First-principles data

At the r2SCAN+rVV10 level, Mn5PtAs2 (P4/nmm, tetragonal) shows a unit cell volume (80 atoms) of 1232 Å³.
At the LDA level, ScInW2N6 (Pm, monoclinic) shows a volume of the unit cell (10 atoms) of 137.5 Å³.
According to r2SCAN+U, Li8CoO6 (P63cm, hexagonal) has a cell volume V of 278.1 Å³, a number of atoms in the cell of 30 and a volume per atom of 9.270 Å³.
At the r2SCAN+U level, Co6Fe3Ge3O16 (Cm, monoclinic) shows a unit-cell volume (56 atoms) of 588.6 Å³ and a volume per atom of 10.51 Å³.
According to r²SCAN, Ba6SrMg2Ca3 (Imm2) has a conventional cell volume (24 atoms) of 1150 Å³.
At the r²SCAN level, NbCo (Pmma, orthorhombic) shows a unit cell volume of 55.66 Å³ and a number of formula units Z of 2.
According to PET-OMat-S (machine-learned potential), MgHg3Ge2Se8 (C2, monoclinic) has a unit cell volume (28 atoms) of 782.6 Å³.
According to r²SCAN, LaGdO2 (R-3m, rhombohedral) has a unit cell volume (hexagonal axes) of 191.3 Å³, a number of atoms in the cell of 12 and a volume per atom of 15.94 Å³.
At the GGA-PBEsol level, NaCaLaBr6 (P3, trigonal) shows a cell volume V (Z = 1) of 244.2 Å³.
According to r²SCAN, LaRh5SnP2 (P4/mmm, tetragonal) has a cell volume of 165.3 Å³ and a number of atoms in the cell of 9.
At the HSE06 level, SrCaPb2Te4 (P2/m, monoclinic) shows a unit cell volume (8 atoms) of 280.7 Å³.
According to r²SCAN, Sn4GeS5 (R-3m) has a unit cell volume (hexagonal axes) of 704.8 Å³, a number of atoms in the cell of 30 and a volume per atom of 23.49 Å³.
At the r²SCAN level, beta-molybdenum disilicide shows a cell volume (Z = 3) of 119.7 Å³.
According to MACE-MPA-0 (machine-learned potential), PdCuSn2 (P-3m1) has a unit cell volume (Z = 1) of 80.34 Å³.
According to GAM, Ba2Sr2P2O (I4/mmm, tetragonal) has a conventional cell volume of 411.7 Å³ and a number of formula units Z of 2.
At the r²SCAN level, Y2AlC (P63/mmc) shows a cell volume V (8 atoms) of 176.9 Å³.